Computed values

Task: estimate the PET-OMAD-S (machine-learned potential) result for Ba3Sr (Fm-3m).
Answer: linear CTE α_avg (300 K) 8.559 ×10⁻⁶ K⁻¹, Grüneisen parameter at 300 K 0.316, molar heat capacity at constant pressure and 300 K 99.40 J/(mol K) and S at 298.15 K 251.84 J/(mol K)

Task: estimate the r²SCAN, harmonic, at constant volume result for LuTaO4 (Pnna, #52).
Answer: constant-volume heat capacity at 298 K (r2SCAN, harmonic approximation) 113.4 J/(mol K)